DFT results

According to r²SCAN, N2OZr2 in #1 has a hole eff. mass (5° from [110]) of 0.90 m_0, a hole eff. mass (5° from [101]) of 1.5 m_0 and a hole eff. mass (5° from [011]) of 8.1 m_0. At the PBEsol+DMFT level, P2Ru2Y in #139 shows a largest paramagnetic-state d-shell local moment at long times of 0.010 Bohr magnetons, a maximum instantaneous local moment of a d shell of 1.441 Bohr magnetons and a m*/m_band of 1.072.